Calculated properties

formula & space group & theory & result \\
\hline
orthorhombic K₃WO(SH)S₃ & Pmn2₁, orthorhombic & r²SCAN+rVV10 & density-of-states mass of conduction electrons 2.8 m_0; effective density of states in the conduction band at room temperature 1.2e+20 cm⁻³; energy difference between the first and second conduction bands 0.01 eV; effective mass of a hole (m*h) 5.7 m_0; effective hole mass for density of states calculations 6.8 m_0; effective density of states for holes at room temperature 4.4e+20 cm⁻³ \\
TiNiCu2 & F-43m & DFT (r2SCAN) & bare intraband plasma frequency ħω_p 4.87 eV; ħω of the lowest plasmon 6.75 eV; −ε1/ε2 at 633 nm 0.07; solar absorptance of an opaque sample 41 %; luminous transmittance of a 10 nm thick film 21 %; mean imaginary part of the interband dielectric function from 800 to 2500 nm 29 \\